[DFT (r2SCAN)] cubic Y4RuCd (F-43m, cubic): incompressibility = 61 GPa
[r2SCAN+U] SrZnNi(PO4)2 (P-1): incompressibility = 92 GPa
[DFT (r2SCAN)] orthorhombic SrZn2O3 (Immm, orthorhombic): incompressibility = 134 GPa
[DFT (r2SCAN)] trigonal Ni2InGa2 (P-3m1, trigonal): incompressibility = 126 GPa
[DFT (r2SCAN)] orthorhombic Ba3InAlSn2 (Imm2, orthorhombic): incompressibility = 33 GPa
[DFT (r2SCAN)] tetragonal ordered YIn0.8Al0.2 (P4/mmm, tetragonal): incompressibility = 62 GPa
[r2SCAN+rVV10] trigonal BaSr2As2 (P-3m1, trigonal): incompressibility = 33 GPa
[DFT (r2SCAN)] orthorhombic Mn2Fe3NiB3 (Fmmm, orthorhombic): incompressibility = 200 GPa
[DFT (r2SCAN)] monoclinic HfVO4 (P2/c, monoclinic): incompressibility = 246 GPa
[DFT (PBEsol)] L21 Ni2ZrIn: incompressibility = 158 GPa
[r2SCAN+U] CrReO4 (C2/m): incompressibility = 247 GPa
[DFT (r2SCAN)] monoclinic SrGeSe2 (P21/c, monoclinic): incompressibility = 30 GPa